{"formula": "ScNbSb", "sg": "I4/mmm", "xc": "r²SCAN", "ΔHf [eV atom⁻¹]": -0.71}